Computed values

r2SCAN run on Pd4Mn in I4/m finished: shear modulus G = 54 GPa, Young's modulus (Y) = 146 GPa
r2SCAN run on BaLaAu2Zn2 in P-3m1 finished: shear modulus G = 16.7 GPa, Young's modulus (Y) = 45.5 GPa, Poisson's ratio σ = 0.37, crystallographic density Dx = 8.63 g cm⁻³, bulk modulus B = 54.0 GPa, universal anisotropy index (5G_V/GR + KV/KR − 6) = 0.34
r2SCAN run on PdNi3Ti2HfAs4 in Pm finished: shear modulus G = 65.7 GPa, Young's modulus (Y) = 172 GPa, Poisson's ratio σ = 0.30, crystallographic density Dx = 8.32 g cm⁻³, bulk modulus B = 146 GPa, universal anisotropy index (5G_V/GR + KV/KR − 6) = 0.11
r2SCAN+rVV10 run on NbTeI3 in P2/c finished: shear modulus G = 6.2 GPa, Young's modulus (Y) = 16.4 GPa, Poisson's ratio σ = 0.33, crystallographic density Dx = 5.59 g cm⁻³, bulk modulus B = 15.9 GPa, universal anisotropy index (5G_V/GR + KV/KR − 6) = 8.9
r2SCAN run on ZnRu2U in P4/mmm finished: shear modulus G = 65 GPa, Young's modulus (Y) = 176 GPa
r2SCAN run on CaSc5Pd6 in Cmmm finished: shear modulus G = 35.4 GPa, Young's modulus (Y) = 95.4 GPa, Poisson's ratio σ = 0.35, crystallographic density Dx = 6.80 g cm⁻³, bulk modulus B = 105 GPa, universal anisotropy index (5G_V/GR + KV/KR − 6) = 0.06
r2SCAN+U run on FeMgP4O12 in C2/c finished: shear modulus G = 42.7 GPa, Young's modulus (Y) = 106 GPa, Poisson's ratio σ = 0.24, crystallographic density Dx = 3.05 g cm⁻³, bulk modulus B = 66.9 GPa, universal anisotropy index (5G_V/GR + KV/KR − 6) = 0.65
r2SCAN run on MoZr2B2 in P4/mbm finished: shear modulus G = 129 GPa, Young's modulus (Y) = 319 GPa, Poisson's ratio σ = 0.23, crystallographic density Dx = 7.25 g cm⁻³, bulk modulus B = 199 GPa, universal anisotropy index (5G_V/GR + KV/KR − 6) = 0.10
r2SCAN run on titanite (TiCaSiO5) in C2/c finished: shear modulus G = 75.5 GPa, Young's modulus (Y) = 191 GPa, Poisson's ratio σ = 0.27, crystallographic density Dx = 3.54 g cm⁻³, bulk modulus B = 131 GPa, universal anisotropy index (5G_V/GR + KV/KR − 6) = 1.3 [experiment: density = 3.5 g/cm³ (titanite), bulk modulus = 131.4 GPa (titanite A2/a, isothermal, high-pressure A2/a phase, fit to data above 3.6 GPa, K' fixed at 4, high-pressure X-ray diffraction)]
r2SCAN+U run on FeAlO3 in R3c finished: shear modulus G = 122 GPa, Young's modulus (Y) = 312 GPa
r2SCAN run on Pt4Co5 in I4/mmm finished: shear modulus G = 89.3 GPa, Young's modulus (Y) = 237 GPa, Poisson's ratio σ = 0.33, crystallographic density Dx = 15.2 g cm⁻³, bulk modulus B = 227 GPa, universal anisotropy index (5G_V/GR + KV/KR − 6) = 1.8
r2SCAN run on Ti6GaC4 in Cmcm finished: shear modulus G = 141 GPa, Young's modulus (Y) = 343 GPa
r2SCAN run on Al6Pd5Ir in Immm finished: shear modulus G = 50.4 GPa, Young's modulus (Y) = 138 GPa, Poisson's ratio σ = 0.37, crystallographic density Dx = 8.70 g cm⁻³, bulk modulus B = 181 GPa, universal anisotropy index (5G_V/GR + KV/KR − 6) = 4.3
r2SCAN run on Sn6Ir4Mg in I-42m finished: shear modulus G = 63.5 GPa, Young's modulus (Y) = 165 GPa, Poisson's ratio σ = 0.30, crystallographic density Dx = 10.8 g cm⁻³, bulk modulus B = 134 GPa, universal anisotropy index (5G_V/GR + KV/KR − 6) = 0.29
r2SCAN run on Au7Mg12Ca2 in P-6 finished: shear modulus G = 18.9 GPa, Young's modulus (Y) = 51.4 GPa, Poisson's ratio σ = 0.36, crystallographic density Dx = 6.61 g cm⁻³, bulk modulus B = 61.8 GPa, universal anisotropy index (5G_V/GR + KV/KR − 6) = 1.1
r2SCAN run on CaYPt4Sn2 in P-6m2 finished: shear modulus G = 46.6 GPa, Young's modulus (Y) = 123 GPa, Poisson's ratio σ = 0.32, crystallographic density Dx = 11.7 g cm⁻³, bulk modulus B = 110 GPa, universal anisotropy index (5G_V/GR + KV/KR − 6) = 0.17
r2SCAN run on Sc3BN in R-3m finished: shear modulus G = 65 GPa, Young's modulus (Y) = 163 GPa
r2SCAN+rVV10 run on La2Se2S in Cmc21 finished: shear modulus G = 25.9 GPa, Young's modulus (Y) = 68.1 GPa, Poisson's ratio σ = 0.31, crystallographic density Dx = 5.57 g cm⁻³, bulk modulus B = 60.3 GPa, universal anisotropy index (5G_V/GR + KV/KR − 6) = 0.34
r2SCAN run on AuYO in P4/nmm finished: shear modulus G = 32.6 GPa, Young's modulus (Y) = 88.0 GPa, Poisson's ratio σ = 0.35, crystallographic density Dx = 9.39 g cm⁻³, bulk modulus B = 97.1 GPa, universal anisotropy index (5G_V/GR + KV/KR − 6) = 1.4
r2SCAN run on Ru4MnV5 in P4/mmm finished: shear modulus G = 102 GPa, Young's modulus (Y) = 260 GPa, Poisson's ratio σ = 0.28, crystallographic density Dx = 8.87 g cm⁻³, bulk modulus B = 195 GPa, universal anisotropy index (5G_V/GR + KV/KR − 6) = 0.00
r2SCAN+U run on SrNi2(PO4)2 in P-1 finished: shear modulus G = 48 GPa, Young's modulus (Y) = 121 GPa
r2SCAN run on Re2P in Pnma finished: shear modulus G = 198 GPa, Young's modulus (Y) = 491 GPa
r2SCAN run on GaLa2Si2 in C2/m finished: shear modulus G = 47.7 GPa, Young's modulus (Y) = 117 GPa, Poisson's ratio σ = 0.23, crystallographic density Dx = 5.51 g cm⁻³, bulk modulus B = 70.9 GPa, universal anisotropy index (5G_V/GR + KV/KR − 6) = 0.54
r2SCAN run on Ba4ZnNb3O12 in Im-3m finished: shear modulus G = 76.4 GPa, Young's modulus (Y) = 198 GPa, Poisson's ratio σ = 0.30, crystallographic density Dx = 6.54 g cm⁻³, bulk modulus B = 163 GPa, universal anisotropy index (5G_V/GR + KV/KR − 6) = 0.21